* Li₂Sn₂Se₃ (C2/m): DFT (r2SCAN) D_calc 4.68 g/cm^3, E_compound − E_competing phases 47 meV atom⁻¹, E_coh 3.29 eV/atom
* Cs2Tl3Bi (C2/c): DFT (r2SCAN) volume per atom 45 A^3/atom
* Na₂ZrBr₆ (R3̄): hybrid DFT (HSE06) computed band-gap energy 3.9 eV
* ordered Ga₀.₂Al₀.₈P (Imm2), Mg substitutional on Al, Wyckoff position 4d (0, 0.2, 0.0), growth conditions most favorable for the defect: r2SCAN with HSE06 band edges formation energy ΔE_f with the Fermi level at the center of the bandgap 0.69 eV
* ordered CuGa₀.₅Al₀.₅O₂ (P3̄m1), electrons: HSE06 with spin–orbit coupling thermopower S with 1e+18 carriers/cm³ at room temperature -419 uV/K, thermopower S with 1e+19 carriers/cm³ at room temperature -227 uV/K, thermopower S with 1e+20 carriers/cm³ at room temperature -76 uV/K
* Sc₂Bi₃SbTe₉ (P1), neutral antisite Te on the Sc sublattice (site 2 of 2), 30-atom cell, μ_i = μ_i(pure element): SCAN+rVV10 (remark: doubtful: it includes the strain energy of another functional's geometry) defect formation energy 3.9 eV
* Cu₃Zn₃Te₂O₁₂ (I2₁3): r2SCAN+U mean net atomic charge of Cu from Bader analysis 1.27 e, mean net atomic charge of Zn from Bader analysis 1.39 e, mean net atomic charge of Te from Bader analysis 3.40 e, mean net atomic charge of O from Bader analysis -1.23 e
* HgV4Te8 (F-43m): hybrid DFT (HSE06) computed band-gap energy 0.2 eV
* α-Li₃VF₆: r2SCAN+U bulk modulus B_0 61 GPa
* largely disordered PtZr electrode on Al₂O₃, interfacial oxygen 4.5 nm⁻²: DFT (r2SCAN) (remark: a learned potential made the glass; this method failed its lab check) effective work function 3.966 eV
* ordered Ge₀.₁₂₅Si₀.₈₇₅ (Amm2): PET-OMAD-S (machine-learned potential) Debye temperature (elastic) 512.2 K
* AgRuTaO6 (P312): DFT (r2SCAN) silver site moment -0.21 Bohr magnetons, ruthenium site moment 1.30 Bohr magnetons, oxygen site moment 0.07 Bohr magnetons
* ordered Cs₀.₅Rb₀.₅Cd₀.₅Hg₀.₅Sb (P3m1), In substitutional on Hg, 1 out of 4: r2SCAN+D3(BJ)-ATM (remark: doubtful: it includes the strain energy of another functional's geometry) substitution energy 0.4 eV
* NaSrScF₆ (P3̄1c): DFT (r2SCAN) effective mass of holes in the a–b plane 46 m_e, hole eff. mass (c direction) 15 m_e
* SrCu₂S₂ (I4/mmm): DFT (r2SCAN) volume per atom 18 A^3/atom
* HfNbMn2 (I4/mmm): DFT (r2SCAN) formation enthalpy 0.0 eV/atom